First-principles data

Calculations on Lu2CrAl8 [P4/mmm, tetragonal] with PBE yield a unit cell volume (Z = 1) of 200.3 Å³.
With PBE, we obtain for Mg3Fe4Al2 [P-1] a volume of the conventional unit cell (Z = 2) of 268.0 Å³.
With WC, we obtain for Ni3InC [Pm-3m] a unit cell volume (5 atoms) of 56.18 Å³.
Calculations on zircon-type ZrSiO4 with r2SCAN+rVV10 yield a volume of the unit cell of 261.1 Å³ and a number of formula units Z of 4.
With PBEsol+D3(BJ), we obtain for CaCdC4N4S4 [C2, monoclinic] a volume of the unit cell of 493.1 Å³, a number of atoms in the cell of 28 and a volume per atom of 17.61 Å³.
With r2SCAN, we obtain for Pt2SeBr2 [I-4m2] a volume of the unit cell (Z = 2) of 253.9 Å³.
Calculations on Hg5SSe4 [I-4m2, tetragonal] with Stillinger-Weber (force field) yield a cell volume of 550.2 Å³ and a number of formula units Z of 2.
Calculations on Mg3ScS4 [Cmmm, orthorhombic] with HSE06 yield a conventional cell volume of 281.8 Å³ and a number of formula units Z of 2.
Calculations on HgF2 [Fm-3m] with PBE+D3 yield a unit cell volume (12 atoms) of 176.3 Å³.
With PBE, we obtain for ordered KBr0.75Cl0.25 [Pm-3m, cubic] a volume of the conventional unit cell of 291.4 Å³, a number of atoms in the cell of 8 and a volume per atom of 36.43 Å³.
Calculations on CdGa2SiO6 [P-3m1] with SevenNet-l3i5+D3(BJ) (machine-learned potential) yield a volume of the unit cell of 116.6 Å³, a number of formula units Z of 1 and a volume per atom of 11.66 Å³.
Calculations on ScAlCO [R-3m, rhombohedral] with SevenNet-0 (machine-learned potential) yield a conventional cell volume (hexagonal axes, Z = 6) of 283.0 Å³.